r2SCAN meta-GGA run on MgCaB14 (space group Imma, #74), T = 600 K finished: cubic forces at classical thermal displacements percent of harmonic = 17, four phonon percent of heat carrying phonons scattering = 8, tunnelling percent of conductivity = 8
r²SCAN+rVV10 run on Si2Se (space group Cmcm), at 600 K finished: cubic forces at classical thermal displacements percent of harmonic = 22, four phonon percent of heat carrying phonons scattering = 21, tunnelling percent of conductivity = 1
r2SCAN meta-GGA run on KAgP2O6 (space group P21/c), at 300 K finished: cubic forces at classical thermal displacements percent of harmonic = 14
r2SCAN meta-GGA run on calcium gallium sulfide (space group Fddd, #70), T = 600 K finished: cubic forces at classical thermal displacements percent of harmonic = 24, four phonon percent of heat carrying phonons scattering = 10, tunnelling percent of conductivity = 32
r2SCAN meta-GGA run on Ca2FeN2 (space group C2/m), at 600 K finished: cubic forces at classical thermal displacements percent of harmonic = 25, four phonon percent of heat carrying phonons scattering = 9, tunnelling percent of conductivity = 8
r²SCAN+rVV10 run on ordered ZnTe0.8Se0.2 (space group P3m1, #156), T = 300 K finished: cubic forces at classical thermal displacements percent of harmonic = 22, four phonon percent of heat carrying phonons scattering = 16, tunnelling percent of conductivity = 2
r2SCAN meta-GGA run on AlPt2 (space group Pnma, #62), T = 600 K finished: cubic forces at classical thermal displacements percent of harmonic = 27, four phonon percent of heat carrying phonons scattering = 17, tunnelling percent of conductivity = 18
r2SCAN meta-GGA run on AgGa5Se8 (space group C2), at 300 K finished: cubic forces at classical thermal displacements percent of harmonic = 18, four phonon percent of heat carrying phonons scattering = 14, tunnelling percent of conductivity = 4
r²SCAN+U run on MnAsO4·H2O (space group C2/c, #15), T = 300 K finished: cubic forces at classical thermal displacements percent of harmonic = 17, four phonon percent of heat carrying phonons scattering = 15, tunnelling percent of conductivity = 7
r2SCAN meta-GGA run on YBa2F7 (space group P21/c, #14), T = 300 K finished: cubic forces at classical thermal displacements percent of harmonic = 20, four phonon percent of heat carrying phonons scattering = 11, tunnelling percent of conductivity = 34
r2SCAN meta-GGA run on SrYO(BO3) (space group Pnma), at 300 K finished: cubic forces at classical thermal displacements percent of harmonic = 14, four phonon percent of heat carrying phonons scattering = 14, tunnelling percent of conductivity = 10
r²SCAN+U run on RhFeF6 (space group R-3, #148), T = 300 K finished: cubic forces at classical thermal displacements percent of harmonic = 18, four phonon percent of heat carrying phonons scattering = 7, tunnelling percent of conductivity = 3
r²SCAN+rVV10 run on MgCa5Se6 (space group C2/m, #12), T = 300 K finished: cubic forces at classical thermal displacements percent of harmonic = 18, four phonon percent of heat carrying phonons scattering = 12
r²SCAN+U run on calcium chromite (space group Pmmn, #59), T = 600 K finished: cubic forces at classical thermal displacements percent of harmonic = 20, four phonon percent of heat carrying phonons scattering = 8, tunnelling percent of conductivity = 7
r2SCAN meta-GGA run on SnMgTeO6 (space group P-31c, #163), T = 300 K finished: cubic forces at classical thermal displacements percent of harmonic = 12, four phonon percent of heat carrying phonons scattering = 5, tunnelling percent of conductivity = 4
r2SCAN meta-GGA run on BeHgS2 (space group Pna21, #33), T = 300 K finished: cubic forces at classical thermal displacements percent of harmonic = 20, four phonon percent of heat carrying phonons scattering = 20, tunnelling percent of conductivity = 11
r²SCAN+rVV10 run on InSbSe (space group Cm, #8), T = 300 K finished: cubic forces at classical thermal displacements percent of harmonic = 19, four phonon percent of heat carrying phonons scattering = 15, tunnelling percent of conductivity = 1
r2SCAN meta-GGA run on Sn3MgCu2S8 (space group R-3m, #166), T = 300 K finished: cubic forces at classical thermal displacements percent of harmonic = 17, four phonon percent of heat carrying phonons scattering = 17, tunnelling percent of conductivity = 15
r²SCAN+rVV10 run on I-copper(I) tetrathiomolybdate (space group I-42m, #121), T = 600 K finished: cubic forces at classical thermal displacements percent of harmonic = 24, four phonon percent of heat carrying phonons scattering = 17, tunnelling percent of conductivity = 5
r²SCAN+U run on PtNiGeO6 (space group P-31c, #163), T = 300 K finished: cubic forces at classical thermal displacements percent of harmonic = 13, four phonon percent of heat carrying phonons scattering = 3, tunnelling percent of conductivity = 2
r2SCAN meta-GGA run on WCaSr2O6 (space group P21/c, #14), T = 300 K finished: cubic forces at classical thermal displacements percent of harmonic = 16, four phonon percent of heat carrying phonons scattering = 12, tunnelling percent of conductivity = 15
r²SCAN+U run on MgMnTeO6 (space group P312), at 300 K finished: cubic forces at classical thermal displacements percent of harmonic = 13, four phonon percent of heat carrying phonons scattering = 4, tunnelling percent of conductivity = 2
r²SCAN+rVV10 run on Ga4Sb3As (space group I-42m), at 600 K finished: cubic forces at classical thermal displacements percent of harmonic = 24, four phonon percent of heat carrying phonons scattering = 20, tunnelling percent of conductivity = 2
r2SCAN meta-GGA run on ordered InSn0.5Si0.5P2 (space group Fmm2, #42), T = 300 K finished: cubic forces at classical thermal displacements percent of harmonic = 19, four phonon percent of heat carrying phonons scattering = 8, tunnelling percent of conductivity = 1
r²SCAN+rVV10 run on GaIn2BiS6 (space group P21/m, #11), T = 300 K finished: cubic forces at classical thermal displacements percent of harmonic = 18, four phonon percent of heat carrying phonons scattering = 7, tunnelling percent of conductivity = 10
r²SCAN+U+rVV10 run on MoSeCl3 (space group C2/c), at 300 K finished: cubic forces at classical thermal displacements percent of harmonic = 18, four phonon percent of heat carrying phonons scattering = 13, tunnelling percent of conductivity = 10
r2SCAN meta-GGA run on barium metasilicate (space group C2/c, #15), T = 600 K finished: cubic forces at classical thermal displacements percent of harmonic = 20, four phonon percent of heat carrying phonons scattering = 11, tunnelling percent of conductivity = 20
r2SCAN meta-GGA run on SrRuO3 (space group Pnma), at 600 K finished: cubic forces at classical thermal displacements percent of harmonic = 25, four phonon percent of heat carrying phonons scattering = 20, tunnelling percent of conductivity = 22
r2SCAN meta-GGA run on Sr3SbBO3 (space group P63/mmc), at 300 K finished: cubic forces at classical thermal displacements percent of harmonic = 15, four phonon percent of heat carrying phonons scattering = 8, tunnelling percent of conductivity = 5
r2SCAN meta-GGA run on wurtzite beryllium selenide, T = 600 K finished: cubic forces at classical thermal displacements percent of harmonic = 22, four phonon percent of heat carrying phonons scattering = 23, tunnelling percent of conductivity = 0.00
r²SCAN+rVV10 run on GaCuGeTe4 (space group I-4, #82), T = 600 K finished: cubic forces at classical thermal displacements percent of harmonic = 27, four phonon percent of heat carrying phonons scattering = 15, tunnelling percent of conductivity = 3
r2SCAN meta-GGA run on CrAlPtO6 (space group P42nm, #102), T = 600 K finished: cubic forces at classical thermal displacements percent of harmonic = 16, four phonon percent of heat carrying phonons scattering = 4, tunnelling percent of conductivity = 3